{"formula": "Sr2Bi2O7", "sg": "No. 74", "case": "+1% isotropic strain within the (010) plane", "xc": "PBEsol", "lowest zone-center optical phonon frequency (negative if imaginary) [cm⁻¹]": 46.13}
{"formula": "InAl3SbAs3", "sg": "No. 156", "xc": "PBEsol", "lowest zone-center optical phonon frequency (negative if imaginary) [cm⁻¹]": 41.03}
{"formula": "TaPd2", "sg": "No. 63", "case": "+1.6% isotropic strain within the (001) plane", "xc": "HISS+SOC", "remark": "doubtful", "lowest zone-center optical phonon frequency (negative if imaginary) [cm⁻¹]": 24.45}
{"formula": "Hf4SnPbAs6", "sg": "No. 121", "case": "+1.6% biaxial strain in (100), no Poisson relaxation", "xc": "SevenNet-l3i5 (machine-learned potential)", "lowest zone-center optical phonon frequency (negative if imaginary) [cm⁻¹]": 26.64}
{"formula": "Sr2AuAs", "sg": "R3m", "xc": "PBEsol", "lowest zone-center optical phonon frequency (negative if imaginary) [cm⁻¹]": 56.39, "directionally averaged lattice thermal conductivity κ_L at 300 K [W/(m K)]": 0.691, "κ_L (⊥ c, 300 K) [W/(m K)]": 0.717, "lattice thermal conductivity parallel to c (300 K) [W/(m K)]": 0.639, "isotopically pure lattice thermal conductivity κ_pure at 300 K, averaged over x, y and z [W/(m K)]": 0.691}
{"formula": "Ba2LaNbO6", "sg": "No. 87", "case": "uniaxially strained by +0.8% along [100]", "xc": "PBEsol", "lowest zone-center optical phonon frequency (negative if imaginary) [cm⁻¹]": -62.02}
{"formula": "RhPt2Sn", "sg": "No. 123", "xc": "r2SCAN", "lowest zone-center optical phonon frequency (negative if imaginary) [cm⁻¹]": 97.00}
{"formula": "V2Sn", "sg": "No. 139", "case": "9 GPa", "xc": "PBEsol", "lowest zone-center optical phonon frequency (negative if imaginary) [cm⁻¹]": 199.1}
{"formula": "LaInO3", "sg": "No. 194", "xc": "PBEsol", "lowest zone-center optical phonon frequency (negative if imaginary) [cm⁻¹]": 68.63, "average ε_∞": 4.611, "zero-frequency electronic refractive index (directional average)": 2.147, "Δn (n_e − n_o)": -0.024}
{"formula": "Au2In2SnSb", "sg": "No. 160", "xc": "PET-OMAD-S (machine-learned potential)", "lowest zone-center optical phonon frequency (negative if imaginary) [cm⁻¹]": 25.88}
{"formula": "Nb2Mo3", "sg": "No. 166", "case": "6 GPa", "xc": "PBEsol", "lowest zone-center optical phonon frequency (negative if imaginary) [cm⁻¹]": 205.6}
{"formula": "Li3Tl", "sg": "No. 225", "case": "+1% biaxial strain in (111), no Poisson relaxation", "xc": "r2SCAN", "lowest zone-center optical phonon frequency (negative if imaginary) [cm⁻¹]": 175.2}
{"formula": "CaGe", "sg": "No. 63", "case": "-3% isotropic strain within the (001) plane", "xc": "PBEsol", "lowest zone-center optical phonon frequency (negative if imaginary) [cm⁻¹]": 104.7}
{"formula": "CsF2", "sg": "No. 139", "case": "strained +1.8% in shear between [110] and [001]", "xc": "HSE06", "lowest zone-center optical phonon frequency (negative if imaginary) [cm⁻¹]": 105.2}
{"formula": "MnAlPb", "sg": "No. 62", "xc": "PBEsol", "lowest zone-center optical phonon frequency (negative if imaginary) [cm⁻¹]": 31.06}
{"formula": "TiRuRh2", "sg": "P4/mmm", "xc": "MACE-MPA-0 (machine-learned potential)", "lowest zone-center optical phonon frequency (negative if imaginary) [cm⁻¹]": 119.3}
{"formula": "TiGe2O6", "sg": "No. 162", "xc": "r2SCAN", "lowest zone-center optical phonon frequency (negative if imaginary) [cm⁻¹]": 165.1, "average ε_∞": 5.313, "zero-frequency electronic refractive index (directional average)": 2.305, "Δn (n_e − n_o)": 0.083}
{"formula": "ScAlSi", "sg": "P-62m", "xc": "PET-OMAD-S (machine-learned potential)", "lowest zone-center optical phonon frequency (negative if imaginary) [cm⁻¹]": 133.3}
{"formula": "Mg3Hf4Zr2", "sg": "No. 2", "case": "2 GPa", "xc": "r2SCAN", "lowest zone-center optical phonon frequency (negative if imaginary) [cm⁻¹]": 81.75}
{"formula": "ThSi2-type YSi2", "sg": "No. 141", "xc": "rev-vdW-DF2", "lowest zone-center optical phonon frequency (negative if imaginary) [cm⁻¹]": 94.27}
{"formula": "PdSe2", "sg": "No. 14", "case": "+2% biaxial strain in (001), no Poisson relaxation", "xc": "r2SCAN+rVV10", "lowest zone-center optical phonon frequency (negative if imaginary) [cm⁻¹]": 78.63}
{"formula": "Ag2CdGeTe2Se2", "sg": "C2", "case": "-1.5% biaxial strain in the (100) plane", "xc": "PET-OMAD-S (machine-learned potential)", "lowest zone-center optical phonon frequency (negative if imaginary) [cm⁻¹]": 25.62}
{"formula": "CaBiAsO6", "sg": "No. 149", "xc": "LDA", "lowest zone-center optical phonon frequency (negative if imaginary) [cm⁻¹]": 100.1, "average ε_∞": 4.360, "zero-frequency electronic refractive index (directional average)": 2.088, "Δn (n_e − n_o)": -0.340}
{"formula": "K4H2ClBr", "sg": "No. 10", "case": "-1.5% isotropic strain within the (001) plane", "xc": "HSE06", "lowest zone-center optical phonon frequency (negative if imaginary) [cm⁻¹]": 57.52}